Calculated properties

Compound & Space group & Method & Remark & Result \\
\hline
LaTeBr & Pnma & r²SCAN+D4 & - & total magnetic moment 0.00 μB/formula unit \\
orthorhombic perovskite SmRhO$_3$ & - & r2SCAN & other calculations of this phase find no net moment & net moment 5.0 μB per formula unit \\
HF·H$_2$O & P3 & r²SCAN+rVV10 & - & total spin moment 0.00 μB per formula unit \\
Mn$_{11}$Si$_5$ & Pm$\bar{3}$m & r2SCAN & - & total magnetic moment 1.00 μB/formula unit \\
LuIn & Pm-3m & r²SCAN+rVV10 & - & total magnetic moment 0.00 μB/formula unit \\
Zn$_2$(TeO$_3$)Cl$_2$ & P2$_1$/c & r²SCAN+D4 & - & total spin moment per formula unit 0.00 μB \\
ThZr$_3$Ir$_4$ & Pmm2 & r2SCAN & - & net magnetic moment 0.00 μB/formula unit \\
CdMnTe$_2$ & P$\bar{3}$m1 & HSE06 & another spin order may be lower & total spin moment 5.00 μB/formula unit \\